First-principles data

formula, space group, functional, result
SrSb4, Im-3m, r2SCAN+rVV10, unit-cell volume 350.9 Å³; number of atoms in the cell 10; volume per atom 35.09 Å³
PbSrRu2O6, Imm2, SevenNet-l3i5 (machine-learned potential), unit-cell volume 253.3 Å³; number of atoms in the cell 20
Ca2AlBiO6, I4/m, GGA-PBEsol, unit-cell volume (20 atoms) 235.2 Å³
NbW4MoC6, P-6m2, GGA-PBE, unit-cell volume 128.2 Å³; number of atoms in the cell 12; volume per atom 10.69 Å³
InZrAg, P6_3/mmc, LAK, unit-cell volume (Z = 2) 131.3 Å³
NbW2CN2, P-6m2, r²SCAN, unit-cell volume (Z = 1) 62.70 Å³
Ge3Se2Te, P2/m, r²SCAN, unit-cell volume (Z = 2) 283.8 Å³
TaNi2TeSe, Pnma, r2SCAN+rVV10, unit-cell volume 369.4 Å³; number of atoms in the cell 20
K4Ca4AsP3, Amm2, GGA-PBEsol, unit-cell volume 743.4 Å³; number of formula units Z 2
Hf3NbO8, P-4m2, GGA-PBE, unit-cell volume 134.9 Å³; number of atoms in the cell 12; volume per atom 11.24 Å³
B2 CsCl, -, PBEsol+D3(BJ), unit-cell volume 63.33 Å³; number of atoms in the cell 2; volume per atom 31.66 Å³
MgPtF6, C2/m, r2SCAN+rVV10, unit-cell volume (16 atoms) 194.9 Å³
Sb(SO4)F, P-1, r2SCAN+rVV10, unit-cell volume (Z = 2) 196.8 Å³; volume per atom 14.06 Å³
TmCo2Ga3, Cmcm, GGA-PBE, unit-cell volume (24 atoms) 374.9 Å³
BaLa2Hg3, P4/mmm, r2SCAN+D3(BJ), unit-cell volume 185.8 Å³; number of atoms in the cell 6
Rb2KTeH, P4/mmm, r²SCAN, unit-cell volume (Z = 1) 168.8 Å³; volume per atom 33.76 Å³